{"formula": "AsSe", "sg": "P21/c", "xc": "r2SCAN+D3(BJ)", "unit cell volume [Å³]": 857.6, "number of formula units Z": 16}
{"formula": "cubic Cu3 Ga8 V2", "sg": "I-43d", "xc": "r²SCAN", "unit cell volume [Å³]": 1601, "number of atoms in the cell": 104}
{"formula": "InBSb2", "sg": "R3m", "xc": "LDA", "cell volume (hexagonal axes) [Å³]": 299.9, "number of formula units Z": 3, "volume per atom [Å³]": 24.99}
{"formula": "tetragonal sodium aluminate", "sg": "I-42d", "xc": "GGA-PBEsol", "unit-cell volume [Å³]": 195.6, "number of formula units Z": 4}
{"formula": "aluminum", "xc": "B3LYP", "volume of the unit cell (4 atoms) [Å³]": 67.00, "volume per atom [Å³]": 16.75}
{"formula": "rhombohedral Al1 Ga1 N1 Sb1", "sg": "R3m", "xc": "r2SCAN+rVV10", "unit-cell volume (hexagonal axes, Z = 3) [Å³]": 222.1}
{"formula": "rhombohedral In2 Mg3 O6", "sg": "R3m", "xc": "PET-MAD-S 1.6 (machine-learned potential)", "cell volume (hexagonal axes) [Å³]": 420.9, "number of atoms in the cell": 33}
{"formula": "trigonal As5 Cs3 O9", "sg": "P31m", "xc": "r²SCAN", "unit cell volume [Å³]": 385.6, "number of atoms in the cell": 17}
{"formula": "monoclinic S1 Se1 Zn2", "sg": "Cm", "xc": "Stillinger-Weber (force field)", "unit cell volume [Å³]": 343.1, "number of formula units Z": 4}
{"formula": "CaTaNb2O6", "sg": "Amm2", "xc": "LDA", "volume of the unit cell [Å³]": 242.1, "number of formula units Z": 2}
{"formula": "monoclinic Co2 Fe4 Ti7", "sg": "C2/m", "xc": "SevenNet-0 (machine-learned potential)", "volume of the unit cell [Å³]": 349.2, "number of formula units Z": 2}
{"formula": "hexagonal Ga1 Sn2 Ti3 Zr3", "sg": "P-62m", "xc": "r²SCAN", "conventional cell volume (Z = 1) [Å³]": 181.2, "volume per atom [Å³]": 20.13}
{"formula": "PtSnS", "sg": "P213", "xc": "GGA-PBE", "volume of the unit cell [Å³]": 238.6, "number of formula units Z": 4}
{"formula": "tetragonal C2 Hf3 N2 Zr1", "sg": "P4/mmm", "xc": "r2SCAN+SOC", "volume of the unit cell [Å³]": 97.20, "number of formula units Z": 1}
{"formula": "Ba", "sg": "Fm-3m", "xc": "revPBE", "volume of the conventional unit cell [Å³]": 224.9, "number of atoms in the cell": 4}
{"formula": "monoclinic Pb2 S3 Zn1", "sg": "C2/m", "xc": "r²SCAN", "volume of the unit cell (Z = 2) [Å³]": 287.9}